We ran PBEsol on AgErSi in P-62m (remark: another spin order may be lower) and found that its net magnetic moment is 2.71 μB per formula unit.
When CoTa7 in I4/mmm is calculated with HSE06 (remark: another spin order may be lower), the magnetic moment per formula unit is 0.59 μB.
When η-Ni2Nb4C is calculated with PBE, the total spin moment is 0.00 μB/formula unit.
We ran r²SCAN on FeMgP in P4/nmm and found that its magnetic moment per formula unit is 0.00 μB.
We ran r2SCAN+rVV10 on Ag3Al5S9 in Cc and found that its total magnetic moment is 0.00 μB/formula unit.
We ran r²SCAN on δ-AuSn in P63/mmc and found that its total spin moment is 0.00 μB per formula unit.
We ran r²SCAN on V2Cu2CaO8 in P21/c and found that its net moment is 0.00 μB/formula unit.
We ran PBEsol on PtFe2 in P-3m1 (remark: another spin order may be lower) and found that its magnetic moment is 5.92 μB/formula unit.
When Mn2SiGe in P21 is calculated with PBE, the magnetic moment per formula unit is 1.98 μB.
When GaAlPt4Fe4 in P2/m is calculated with PBEsol (remark: another spin order may be lower), the magnetic moment is 11.13 μB/formula unit.
We ran r2SCAN+rVV10 on InCd2AsTe2 in Pmn21 and found that its magnetic moment per formula unit is 0.00 μB.
We ran r2SCAN+U on Ni4BaO8 in R-3m and found that its total magnetic moment is 0.00 μB per formula unit.
We ran r2SCAN+SOC on DyBa2SbO6 in Fm-3m (remark: other calculations of this phase find no net moment) and found that its magnetic moment per formula unit is 4.96 μB.
We ran r²SCAN on OsBaRb2O6 in C2/m and found that its total spin moment is 0.00 μB/formula unit.
When Ni2CuAg in Amm2 is calculated with PBE, the total magnetic moment is 0.39 μB/formula unit.
When Cs2MoCl5 in P4/mmm is calculated with vdW-DF2 (remark: not the ground state), the net magnetic moment is 3.00 μB/formula unit.
When yttrium dodecaboride (YB12) in Fm-3m is calculated with r2SCAN+rVV10, the net magnetisation per formula unit is 0.00 μB.
We ran r2SCAN+U on NiZnK2F6 in Fm-3m and found that its net magnetic moment is 0.00 μB per formula unit.
When LaCd2 in P6/mmm is calculated with r²SCAN, the net moment is 0.00 μB/formula unit.
We ran r²SCAN on Sc31GaO32(O2)16 in Cm and found that its net moment is 0.00 μB/formula unit.
We ran PBEsol+SOC on Zr6TiMn in P-6m2 (remark: another spin order may be lower) and found that its magnetic moment per formula unit is 4.04 μB.
We ran vdW-DF3-opt2 on Li2N2H6Te in C2/m and found that its total magnetic moment is 0.00 μB per formula unit.
We ran LDA on Co3Ge2S2 in R-3m and found that its magnetic moment is 0.00 μB/formula unit.
When Cu3PdSm4 in Pmm2 is calculated with r²SCAN (remark: 4f moments left out), the total magnetic moment per formula unit is 0.00 μB.
When ZrLuO3F in R-3m is calculated with r²SCAN, the total spin moment per formula unit is 0.00 μB.
We ran r2SCAN+rVV10 on HoHCl2 in P63/mmc (remark: 4f moments left out) and found that its net moment per formula unit is 0.00 μB.
We ran r²SCAN on Ti4H3 in P-4m2 and found that its net moment is 0.00 μB/formula unit.
When MoBaRa2O6 in C2/m is calculated with r²SCAN, the net magnetic moment is 0.00 μB/formula unit.
When Al12Ti in Im-3 is calculated with r²SCAN, the total spin moment is 0.00 μB per formula unit.
We ran HSE06 on ZrMnN2 in Pnma and found that its total spin moment is 0.00 μB/formula unit.
We ran PBE0 on B2 magnesia and found that its magnetic moment is 0.00 μB/formula unit.
We ran WC on Al2Ag2Co in Fmmm (remark: another spin order may be lower) and found that its net magnetisation is 1.66 μB per formula unit.